MgZnSe2 (Pna21), Se vacancy, site 4a at 0.09 0.13 0.38, in the growth that favours it most
functional: r2SCAN+rVV10 with HSE06 band edges
formation energy with Fermi level at valence band top (charge +2): -0.81 eV
formation energy with Fermi level at valence band top (charge +1): 1.14 eV
formation energy with Fermi level at valence band top (charge 0): 2.45 eV
formation energy with Fermi level at valence band top (charge -1): 5.40 eV
formation energy with Fermi level at valence band top (charge -2): 8.44 eV

SnBeAg₂Se₄ (I4̄), V_Sn center, at the allowed chemical potentials that minimize its formation energy
functional: r2SCAN+rVV10 with HSE06 band edges
formation energy with Fermi level at valence band top (charge +2): 1.60 eV
formation energy with Fermi level at valence band top (charge +1): 1.82 eV
formation energy with Fermi level at valence band top (charge 0): 2.28 eV
formation energy with Fermi level at valence band top (charge -1): 3.36 eV
formation energy with Fermi level at valence band top (charge -3): 5.93 eV

Al₃BC₃ (P6₃cm), Si_B center, Wyckoff position 4b at (1/3, 2/3, 0.26), growth conditions that minimize the defect formation energy
functional: r2SCAN with HSE06 band edges
remark: further charges may be stable
formation energy with Fermi level at valence band top (charge +1): 1.63 eV
formation energy with Fermi level at valence band top (charge 0): 2.80 eV
formation energy with Fermi level at valence band top (charge -1): 3.93 eV
formation energy with Fermi level at valence band top (charge -2): 6.15 eV
formation energy with Fermi level at valence band top (charge -3): 8.41 eV

ScCuS₂ (P3m1), substitutional vanadium impurity at the scandium site, at the allowed chemical potentials that minimize its formation energy
functional: r2SCAN with HSE06 band edges
formation energy with Fermi level at valence band top (charge +2): 0.79 eV
formation energy with Fermi level at valence band top (charge 0): 0.73 eV
formation energy with Fermi level at valence band top (charge -1): 1.60 eV

Sr2MgTeO6 (C2/m), Sb on Te's site, in the growth that favours it most
functional: r2SCAN with HSE06 band edges
remark: further charges may be stable
formation energy with Fermi level at valence band top (charge +1): 1.06 eV
formation energy with Fermi level at valence band top (charge 0): 0.73 eV
formation energy with Fermi level at valence band top (charge -1): 1.88 eV

Mg₃TeO₆ (R3̄), F_O center, Wyckoff site 18f, x = 0.03, y = 0.2, z = 0.4, optimal growth conditions for forming this defect
functional: r2SCAN with HSE06 band edges
remark: further charges may be stable
formation energy with Fermi level at valence band top (charge +1): -1.94 eV
formation energy with Fermi level at valence band top (charge 0): 1.90 eV
formation energy with Fermi level at valence band top (charge -1): 5.74 eV

Sr₅Ge₂N₆ (C2/c), V_Sr center, 8f (0.16, 0.41, 0.72), at equilibrium with the competing phases the host would decompose into
functional: r2SCAN with HSE06 band edges
remark: further charges may be stable
formation energy with Fermi level at valence band top (charge -1): 5.04 eV
formation energy with Fermi level at valence band top (charge -2): 5.83 eV

orthorhombic CaSiN₂, Si_N center, 8c position, (x, y, z) = (0.15, 0.72, 0.04), growth chemical potentials minimizing the defect's E_form
functional: r2SCAN with HSE06 band edges
remark: further charges may be stable
formation energy with Fermi level at valence band top (charge +2): 1.19 eV
formation energy with Fermi level at valence band top (charge +1): 2.59 eV
formation energy with Fermi level at valence band top (charge 0): 4.26 eV
formation energy with Fermi level at valence band top (charge -1): 6.67 eV

K₂GeSe₃ (P1̄), F_Se center, 2i site, fractional coordinates 0.37, 0.81, 0.92, growth regime where this defect forms most readily
functional: r2SCAN+rVV10 with HSE06 band edges
formation energy with Fermi level at valence band top (charge +1): -0.38 eV
formation energy with Fermi level at valence band top (charge -1): 3.10 eV

NASICON-type RbSn₂P₃O₁₂, Ni_Sn center, 6c position, (x, y, z) = (0, 0, 0.15), growth chemical potentials minimizing the defect's E_form
functional: r2SCAN with HSE06 band edges
remark: further charges may be stable
formation energy with Fermi level at valence band top (charge 0): 3.01 eV
formation energy with Fermi level at valence band top (charge -1): 4.89 eV
formation energy with Fermi level at valence band top (charge -2): 7.86 eV
formation energy with Fermi level at valence band top (charge -3): 14.07 eV
formation energy with Fermi level at valence band top (charge -4): 19.68 eV

ZrCuKSe₃ (Cmcm), Zr_Cu center, at the allowed chemical potentials that minimize its formation energy
functional: r2SCAN with HSE06 band edges
formation energy with Fermi level at valence band top (charge +3): -0.63 eV
formation energy with Fermi level at valence band top (charge +1): 1.07 eV

CaGa2O4 (Pna21), Li on Ca's site, site 4a at 0.18 0.49 0.05, in the growth that favours it most
functional: r2SCAN with HSE06 band edges
formation energy with Fermi level at valence band top (charge +3): 0.88 eV
formation energy with Fermi level at valence band top (charge +2): 2.13 eV
formation energy with Fermi level at valence band top (charge 0): 2.28 eV
formation energy with Fermi level at valence band top (charge -1): 3.99 eV

ZrO₂ (Pca2₁), Ta_Zr center, at the allowed chemical potentials that minimize its formation energy
functional: r2SCAN with HSE06 band edges
formation energy with Fermi level at valence band top (charge +1): -3.59 eV
formation energy with Fermi level at valence band top (charge -1): 5.94 eV

HgCdS2 (Pmn21), La on Hg's site, in the growth that favours it most
functional: r2SCAN+rVV10 with HSE06 band edges
formation energy with Fermi level at valence band top (charge +1): 0.11 eV
formation energy with Fermi level at valence band top (charge 0): 1.34 eV
formation energy with Fermi level at valence band top (charge -1): 3.22 eV

ScPSe₃S (P1̄), Mg_Sc center, at the allowed chemical potentials that minimize its formation energy
functional: r2SCAN+rVV10 with HSE06 band edges
remark: further charges may be stable
formation energy with Fermi level at valence band top (charge 0): 1.23 eV
formation energy with Fermi level at valence band top (charge -1): 1.96 eV

Cd₃Mg₂Se₅ (I4̄m2), Tb_Cd center, site 4e, (x, y, z) = (0, 0, 0.2), μ limit with the lowest defect E_form
functional: r2SCAN+rVV10 with HSE06 band edges
formation energy with Fermi level at valence band top (charge +1): -0.58 eV
formation energy with Fermi level at valence band top (charge 0): 1.65 eV